formula & symmetry & case & method & remark & result \\
\hline
Ba2VSe4 & P2_1/m, monoclinic & - & r2SCAN+rVV10 & - & magnetisation 0.055 T \\
AgBiW2O8 (silver bismuth tungstate) & I-4, tetragonal & neutral oxygen self-interstitial, 24-atom cell & r2SCAN meta-GGA & - & theoretical widest gap near the Fermi level 2.480 eV; theoretical gap between filled and empty levels 0.403 eV \\
CaMg14ZnO16 & I4/mmm, tetragonal & - & HSE06 hybrid DFT & - & magnetic moment 0.00 μB/atom \\
LaY2In & Imm2, orthorhombic & - & r2SCAN meta-GGA & - & width of hyperbolic range 0.00 eV; mean interband ε2 from 800 to 2500 nm 36 \\
Mg0.25Pd0.75F2 & P4_2/mnm, tetragonal & substitutionally disordered alloy & r2SCAN meta-GGA & - & mean nearest neighbour distances (Mg–F) 2.02 Å; mean nearest neighbour distances (Pd–F) 2.17 Å \\
K3MoO3(PO4) & C2/m, monoclinic & - & r2SCAN meta-GGA & - & rms displacement along one axis at 0 K (K) 0.062 Å; rms displacement along one axis at 0 K (Mo) 0.038 Å; rms displacement along one axis at 0 K (P) 0.045 Å; rms displacement along one axis at 0 K (O) 0.066 Å \\
Ba3CrS5 & P63/mcm & - & r2SCAN meta-GGA & - & theoretical band gap 0.00 eV \\
SrPb5Te6 & C2/m, monoclinic & - & r2SCAN meta-GGA & - & hole mass (harmonic mean over directions) 0.198 m_e \\
In4AsP3(21-30) & P6_3mc, hexagonal & - & r2SCAN+rVV10 & - & surface energy 0.73 J/m2 \\
amorphous Hf18.18Si18.18N18.18O45.45 & - & substitutional lanthanum impurity at the hafnium site, mean over sites & HSE06 hybrid DFT & this method missed its lab check in oxides; a learned potential made the glass & vertical level above valence band (charge 0 to -1) 2.11 eV; vertical level below conduction band (charge 0 to -1) 2.24 eV \\
InNi7O12 & Im-3, cubic & - & r2SCAN meta-GGA & - & density of states within about 0.4 eV of the Fermi level 0.329 states/eV per atom; spin polarisation near the Fermi level -10.38 %; largest spin moment on one atom 0.886 μB \\
YbAu4(110) & I4/m, tetragonal & terminated by Au over Au and Yb & r2SCAN meta-GGA & - & moment within spheres of topmost atoms (Yb) 0.35 μB \\
TiPdBi & I4/mmm, tetragonal & - & r2SCAN meta-GGA & - & reflectance (450 nm) 47 %; reflectance (550 nm) 49 %; reflectance (633 nm) 49 %; reflectance (650 nm) 49 % \\
LaCu2Au & Cmcm, orthorhombic & - & r2SCAN meta-GGA & - & volume 19.3 Å³/atom \\
Ba4Mn3ZrO12 & R-3m & at 600 K & r2SCAN+U & - & frequency below which heat is carried (50%) 63 cm-1; frequency below which heat is carried (90%) 294 cm-1 \\
YCm4N5 & I4/m & - & r2SCAN meta-GGA & - & site moments (Y) 0.06 μB; site moments (Cm) 6.49 μB \\